DFT results

Crystal, Symmetry, Functional, Remark, Result
triclinic C16H34Cu2N8O2PtS4, "P-1, triclinic", r2SCAN+rVV10, -, effective electron mass at 10° to the [1−10] direction 11 m_0
orthorhombic FeSN, "Pmn21, orthorhombic", DFT (PBEsol), -, mean atomic volume 9.9 Å^3/atom
orthorhombic Sr2Pt, "Pnnm, orthorhombic", r2SCAN meta-GGA, -, imaginary part of the dielectric constant due to interband transitions at 3 eV 4.5; imaginary part of the dielectric constant due to interband transitions at 5 eV 2.6
trigonal Zr2NbVN4, "P3m1, trigonal", MACE-MPA-0 (machine-learned potential), -, wavenumber of the lowest-lying optical phonon at the Brillouin zone centre (negative if imaginary) 103.2 cm⁻¹
Sr2GeMoO6, P4/mmm, r2SCAN+rVV10, -, mean atomic volume 11.8 Å^3/atom
orthorhombic Rb2Mn3Se4, "Ibam, orthorhombic", r2SCAN meta-GGA, -, Weiss constant θ -1400 K
Li6Bi2SC4O16, Fd-3, MACE-MPA-0 (machine-learned potential), without LO-TO splitting, highest-frequency Γ mode without LO–TO splitting 1371 cm⁻¹
"non-crystalline lead bismuth gallium oxide (Bi/(Pb+Bi+Ga) = 0.35, Ga/(Pb+Bi+Ga) = 0.25)", -, r2SCAN+rVV10, a learned potential made the glass, harmonic specific heat at 100 K 0.140 J/(g K); harmonic specific heat at 150 K 0.181 J/(g K); harmonic specific heat at 200 K 0.211 J/(g K); harmonic specific heat at 250 K 0.232 J/(g K); harmonic specific heat at 300 K 0.246 J/(g K); harmonic specific heat at 400 K 0.264 J/(g K)